DFT results

crystal & space group & method & result \\
\hline
BaPd2Sb & Pmmn & r2SCAN+rVV10 & volume per atom 25.2 A^3/atom \\
CaO$_{12}$Pd$_{3}$V$_{4}$ & R$\bar{3}$, no. 148 & r2SCAN+U & enthalpy of formation -1.97 eV/atom \\
BRu$_{3}$Zr & Pm$\bar{3}$m, no. 221 & r2SCAN meta-GGA & Ru–B nearest-neighbor distance 2.05 Å; Zr–Ru nearest-neighbor distance 2.90 Å \\
Mn$_{4}$PbSi$_{3}$Sr$_{2}$ & Amm2, no. 38 & DFT (PBEsol) & DOS within ~0.2 eV of E$_{F}$ 0.495 states/eV per atom; spin polarization near the Fermi level 6.33 %; maximum local spin moment 2.018 μB \\